Calculated properties

compound	symmetry	system	method	(0001) out-of-plane strain [%]
Zn2CaP2	P-3m1	-3% equibiaxial strain in (0001)	GGA-PBEsol	1.679
Cr9W4	R-3m	-2.4% equibiaxial strain in (0001)	r²SCAN	1.962
GaFe6Ge	P-6m2	-2% equibiaxial strain in (0001)	r²SCAN	1.035
TlCdCsCl6	P312	-1.5% equibiaxial strain in (0001)	r²SCAN	1.941